[r2SCAN+U] Ba₂Nd₂Co₄O₁₁ (P2/m, No. 10): maximum atomic-sphere spin moment excluding 4f moments = 2.61 μ_B
[DFT-r2SCAN] ErMn2Si2 (I4/mmm): maximum atomic-sphere spin moment excluding 4f moments = 2.35 μ_B